* Mg2Ga2Se5 (P-3m1): r2SCAN+rVV10 mean on-site force constant Φ_ii of Mg 80 N/m, mean on-site force constant Φ_ii of Ga 153 N/m, mean on-site force constant Φ_ii of Se 117 N/m
* lead mercury ruthenium oxide (Pb3HgRu4O14) (R-3m, No. 166): r²SCAN elastic shear modulus 86 GPa, elastic modulus 218 GPa